r²SCAN run on TaCoRh2 (space group P4/mmm) finished: magnitude of the Co quadrupole coupling constant = 43.0 MHz, highest pure quadrupole resonance frequency of cobalt = 9.21 MHz, Rh-site Vzz = -5.30 ×10²¹ V/m², asymmetry parameter of the electric field gradient at Rh = 0.88
r²SCAN run on RbK3H4 (space group I4/mmm) finished: energy above the convex hull = 6 meV per atom, cohesive energy (E_coh) = 1.86 eV/atom, ρ = 1.80 g/cm3